Simulation summary

With band alignment in G0W0 (on r2SCAN's bands), we obtain for an Au1 Cs3 I2(100) slab (space group Amm2) (remark: about 3.1 eV more on a face of like energy; a learned potential puts a cut that couldn't be used 0.07 J/m² lower) a surface G0W0 ionization potential of 4.43 eV, a surface G0W0 electron affinity of 0.07 eV and a hole barrier height from Si (G0W0, most stable facet) of -1.50 eV.